Calculated properties

Fe5 Ni1 Pd1 Pt1 in No. 74 by r²SCAN => magnetic moment 1.99 μ_B/atom